Si3TeO9 (P63/m) by r2SCAN -> unit-cell volume 378.6 Å³, number of formula units Z 2, volume per atom 14.56 Å³
B19 TiPd (Pmma) by PBE -> unit-cell volume 62.96 Å³, number of formula units Z 2
IrCuO3 (C2/m) by r2SCAN -> unit-cell volume 226.7 Å³, number of atoms in the cell 20, volume per atom 11.33 Å³
C2H4S2 (Pna21) by r2SCAN+D3(BJ) -> unit-cell volume (32 atoms) 437.4 Å³, volume per atom 13.67 Å³
cubic CsCdBr3 by PBEsol -> unit-cell volume (Z = 1) 164.9 Å³, volume per atom 32.98 Å³
LaYPdZn (Amm2) by PBEsol -> unit-cell volume (8 atoms) 190.0 Å³
CsRb2PO4 (I-42m) by HSE06 -> unit-cell volume 334.0 Å³, number of atoms in the cell 16
half-Heusler MgPtSb (F-43m) by LDA -> unit-cell volume 240.7 Å³, number of formula units Z 4, volume per atom 20.06 Å³